Simulation summary

With the study of a defect (r2SCAN, against HSE06's band edges), we obtain for interstitial Cu in Bi12SnO20 (I23) a mid-gap defect formation energy in the most favourable chemical-potential limit of 1.05 eV and a copper interstitial defect formation energy relative to the pure element, with the Fermi level at midgap of 1.05 eV.

Calculations on interstitial Cu in MgF2 (Pbcn) with the study of a defect (r2SCAN, against HSE06's band edges) yield a mid-gap defect formation energy in the most favourable chemical-potential limit of 3.18 eV and a copper interstitial defect formation energy relative to the pure element, with the Fermi level at midgap of 3.18 eV.

With the study of a defect (r2SCAN, against HSE06's band edges), we obtain for Sb replacing Zr in polar orthorhombic ZrO2 a mid-gap defect formation energy in the most favourable chemical-potential limit of 0.54 eV and a defect formation energy at mid-gap on the lowest-energy site under the most favorable growth conditions of 0.54 eV.

Calculations on P on S's site in AgCuInGaS4 (I-4) with the study of a defect (r2SCAN+rVV10, against HSE06's band edges) yield a mid-gap defect formation energy in the most favourable chemical-potential limit of 1.49 eV, an acceptor PL peak energy of 0.77 eV and a classical carrier capture barrier ΔEb of 1.30 eV.

With the study of a defect (r2SCAN, against HSE06's band edges), we obtain for H at an interstitial site in ZnBe3Te4 (Pmn2_1, #31) a mid-gap defect formation energy in the most favourable chemical-potential limit of 1.59 eV.

Calculations on Al replacing Sn in Be2Sn2AsP3 (C2, #5) with the study of a defect (r2SCAN, against HSE06's band edges) yield a mid-gap defect formation energy in the most favourable chemical-potential limit of 0.09 eV and a defect formation energy at mid-gap on the lowest-energy site under the most favorable growth conditions of 0.09 eV.

Calculations on H at an interstitial site in SbSiAs4Te3 (P-3, #147) with the study of a defect (r2SCAN+rVV10, against HSE06's band edges) yield a mid-gap defect formation energy in the most favourable chemical-potential limit of 1.03 eV.

With the study of a defect (r2SCAN, against HSE06's band edges), we obtain for Cr replacing P in wurtzite-derived Mg2PN3 a mid-gap defect formation energy in the most favourable chemical-potential limit of 0.50 eV.

With the study of a defect (r2SCAN, against HSE06's band edges), we obtain for Cu replacing Cd in CdZnS2 (P-4m2, #115) a mid-gap defect formation energy in the most favourable chemical-potential limit of 0.42 eV.

Calculations on H at an interstitial site in half-Heusler TiPtGe with the study of a defect (r2SCAN, against HSE06's band edges) yield a mid-gap defect formation energy in the most favourable chemical-potential limit of 1.89 eV and a defect formation energy of interstitial hydrogen in the +1 charge state for EF at the top of the valence band of 1.08 eV.